Bi$_{3}$InSe$_{6}$ (R3m, No. 160) / r2SCAN+rVV10 shifted to the HSE06 gap / n(E ⊥ c) at 589 nm 5.46 / refractive index for 589 nm light polarised parallel to the c-axis 4.40
CaAg$_{2}$NiF$_{6}$ (Pmmn, No. 59) / r2SCAN+U / cell volume per atom 14.6 Å³/atom